Simulation summary

Mn3SnO8 (P6_3mc, no. 186), evaluated at temperature T = 300 K by r2SCAN+U => cubic forces at classical thermal displacements percent of harmonic 13, four phonon percent of heat carrying phonons scattering 2, tunnelling percent of conductivity 1
Gd2GeO5 (C2/c), at 300 K by r²SCAN => cubic forces at classical thermal displacements percent of harmonic 15, four phonon percent of heat carrying phonons scattering 11, tunnelling percent of conductivity 16
ZrP2S6 (P4_2/m, no. 84), evaluated at temperature T = 600 K by r²SCAN => cubic forces at classical thermal displacements percent of harmonic 21, four phonon percent of heat carrying phonons scattering 15, tunnelling percent of conductivity 20
BaBi3Fe3TiO12 (R3), at 300 K by r2SCAN+U => cubic forces at classical thermal displacements percent of harmonic 15, four phonon percent of heat carrying phonons scattering 26, tunnelling percent of conductivity 33
BaAu2GeS4 (I222, no. 23), evaluated at temperature T = 300 K by r2SCAN+rVV10 => cubic forces at classical thermal displacements percent of harmonic 20, four phonon percent of heat carrying phonons scattering 12, tunnelling percent of conductivity 5
Sr2FeF6 (P21/c), at 300 K by r2SCAN+U => cubic forces at classical thermal displacements percent of harmonic 25, four phonon percent of heat carrying phonons scattering 8, tunnelling percent of conductivity 23
Zn2SnGeN4 (I-4, no. 82), evaluated at temperature T = 300 K by r²SCAN => cubic forces at classical thermal displacements percent of harmonic 15, four phonon percent of heat carrying phonons scattering 4, tunnelling percent of conductivity 0.00
Zn2P2S7 (C2, no. 5), evaluated at temperature T = 300 K by r²SCAN => cubic forces at classical thermal displacements percent of harmonic 16, four phonon percent of heat carrying phonons scattering 10, tunnelling percent of conductivity 2
CmHCl2 (R3m, no. 160), evaluated at temperature T = 300 K by r2SCAN+rVV10 => cubic forces at classical thermal displacements percent of harmonic 18, four phonon percent of heat carrying phonons scattering 5, tunnelling percent of conductivity 0.00
Na2ZnS2 (Ibam, no. 72), evaluated at temperature T = 300 K by r²SCAN => cubic forces at classical thermal displacements percent of harmonic 26, four phonon percent of heat carrying phonons scattering 20, tunnelling percent of conductivity 19
Y5ScN6 (C2/m), at 300 K by r²SCAN => cubic forces at classical thermal displacements percent of harmonic 11, four phonon percent of heat carrying phonons scattering 16
BaSi4O9 (P321), at 300 K by r²SCAN => cubic forces at classical thermal displacements percent of harmonic 12, four phonon percent of heat carrying phonons scattering 6, tunnelling percent of conductivity 10